r²SCAN+rVV10 predicts that Cs2KBP2 (C2/m) has a square root of the per-axis mean-square displacement (MSD) of Cs at 0 K of 0.054 angstrom, a square root of the per-axis mean-square displacement (MSD) of K at 0 K of 0.070 angstrom, a square root of the per-axis mean-square displacement (MSD) of B at 0 K of 0.072 angstrom and a square root of the per-axis mean-square displacement (MSD) of P at 0 K of 0.069 angstrom. r²SCAN+rVV10 predicts that Ag2SiTe3 (Cmc21) has a square root of the per-axis mean-square displacement (MSD) of Ag at 0 K of 0.056 angstrom, a square root of the per-axis mean-square displacement (MSD) of Si at 0 K of 0.053 angstrom and a square root of the per-axis mean-square displacement (MSD) of Te at 0 K of 0.044 angstrom. r2SCAN predicts that CuPt2S4 (P2/m) has a square root of the per-axis mean-square displacement (MSD) of Cu at 0 K of 0.050 angstrom, a square root of the per-axis mean-square displacement (MSD) of Pt at 0 K of 0.028 angstrom and a square root of the per-axis mean-square displacement (MSD) of S at 0 K of 0.045 angstrom. r2SCAN predicts that BaLa$_2$MnS$_5$ (I4/mcm, tetragonal) has a square root of the per-axis mean-square displacement (MSD) of Ba at 0 K of 0.044 angstrom, a square root of the per-axis mean-square displacement (MSD) of La at 0 K of 0.037 angstrom, a square root of the per-axis mean-square displacement (MSD) of Mn at 0 K of 0.046 angstrom and a square root of the per-axis mean-square displacement (MSD) of S at 0 K of 0.057 angstrom. r2SCAN predicts that Mg$_6$Ni$_{16}$As$_7$ (Fm-3m, cubic) has a square root of the per-axis mean-square displacement (MSD) of Mg at 0 K of 0.058 angstrom, a square root of the per-axis mean-square displacement (MSD) of Ni at 0 K of 0.045 angstrom and a square root of the per-axis mean-square displacement (MSD) of As at 0 K of 0.039 angstrom. r2SCAN gives TmTaO4 (P2/c) a square root of the per-axis mean-square displacement (MSD) of Tm at 0 K of 0.029 angstrom, a square root of the per-axis mean-square displacement (MSD) of Ta at 0 K of 0.026 angstrom and a square root of the per-axis mean-square displacement (MSD) of O at 0 K of 0.053 angstrom. r²SCAN+rVV10 predicts that Ca2SnTe3 (Immm) has a square root of the per-axis mean-square displacement (MSD) of Ca at 0 K of 0.055 angstrom, a square root of the per-axis mean-square displacement (MSD) of Sn at 0 K of 0.048 angstrom and a square root of the per-axis mean-square displacement (MSD) of Te at 0 K of 0.041 angstrom. r2SCAN predicts that Pb(OH)Br (Pnma) has a square root of the per-axis mean-square displacement (MSD) of Pb at 0 K of 0.042 angstrom, a square root of the per-axis mean-square displacement (MSD) of O at 0 K of 0.066 angstrom, a square root of the per-axis mean-square displacement (MSD) of H at 0 K of 0.153 angstrom and a square root of the per-axis mean-square displacement (MSD) of Br at 0 K of 0.055 angstrom. r²SCAN+rVV10 gives TaOI$_2$ (C2/m, monoclinic) a square root of the per-axis mean-square displacement (MSD) of Ta at 0 K of 0.030 angstrom, a square root of the per-axis mean-square displacement (MSD) of O at 0 K of 0.060 angstrom and a square root of the per-axis mean-square displacement (MSD) of I at 0 K of 0.039 angstrom. r²SCAN+U gives inverse spinel CuFe$_2$O$_4$ (Imma, orthorhombic) a square root of the per-axis mean-square displacement (MSD) of Cu at 0 K of 0.040 angstrom, a square root of the per-axis mean-square displacement (MSD) of Fe at 0 K of 0.039 angstrom and a square root of the per-axis mean-square displacement (MSD) of O at 0 K of 0.054 angstrom. r²SCAN+U gives MgMnO(PO$_4$) (Cc, monoclinic) a square root of the per-axis mean-square displacement (MSD) of Mg at 0 K of 0.056 angstrom, a square root of the per-axis mean-square displacement (MSD) of Mn at 0 K of 0.038 angstrom, a square root of the per-axis mean-square displacement (MSD) of P at 0 K of 0.040 angstrom and a square root of the per-axis mean-square displacement (MSD) of O at 0 K of 0.057 angstrom. r²SCAN+rVV10 predicts that Ba$_3$InS$_4$Cl (I4/mcm, tetragonal) has a square root of the per-axis mean-square displacement (MSD) of Ba at 0 K of 0.042 angstrom, a square root of the per-axis mean-square displacement (MSD) of In at 0 K of 0.039 angstrom, a square root of the per-axis mean-square displacement (MSD) of S at 0 K of 0.059 angstrom and a square root of the per-axis mean-square displacement (MSD) of Cl at 0 K of 0.066 angstrom.